DFT results

As3 Sc1 Se6 in P2$_{1}$/m; r2SCAN+rVV10; unit cell volume (20 atoms): 499.0 Å³
Li2 Pt1 Sb1 in F$\bar{4}$3m; r2SCAN; unit cell volume (Z = 4): 251.2 Å³
Pb3ScCl9 in R-3; r2SCAN; unit-cell volume (hexagonal axes): 2189 Å³; number of formula units Z: 6
N4 Ta2 Ti1 W1 in P3m1; r2SCAN; conventional cell volume (Z = 1): 82.86 Å³